Calculated properties

Within r2SCAN with HSE06 band edges, Be incorporated on the B sublattice in La$_3$BO$_3$N$_2$ (#62) (in the growth that favours it most) is found to have a formation energy with Fermi level in mid gap of 1.53 eV. Zr incorporated on the Y sublattice in BiYO$_3$ (#161) (in the growth that favours it most) was studied in r2SCAN with HSE06 band edges (remark: further charges may be stable), where its formation energy with Fermi level in mid gap equals 0.18 eV. Within r2SCAN with HSE06 band edges, a H interstitial defect in ullmannite-type IrSbSe (in the growth that favours it most) is found to have a formation energy with Fermi level in mid gap of 1.48 eV. Within r2SCAN with HSE06 band edges, an Ag vacancy defect in TaAgS$_3$ (#63) (in the growth that favours it most) is found to have a formation energy with Fermi level in mid gap of 0.24 eV. Dy on In's site in InAsS3 (Pnma) (in the growth that favours it most) was studied in r2SCAN+rVV10 with HSE06 band edges, where its formation energy with Fermi level in mid gap equals 0.59 eV. Within r2SCAN with HSE06 band edges, Si vacancy in CdSiAsP (Cc) (in the growth that favours it most) is found to have a formation energy with Fermi level in mid gap of 2.30 eV. A Cd vacancy defect in ordered Cd$_{0.8}$Zn$_{0.2}$Se (#160) (site 3a at 0 0 0.2, in the growth that favours it most) was studied in r2SCAN+rVV10 with HSE06 band edges, where its formation energy with Fermi level in mid gap equals 1.45 eV. A Se vacancy defect in Pt$_3$Ta$_2$Se$_8$ (#55) (site 4h at 0.07 0.37 0.5, in the growth that favours it most) was studied in r2SCAN with HSE06 band edges, where its formation energy with Fermi level in mid gap equals 1.64 eV.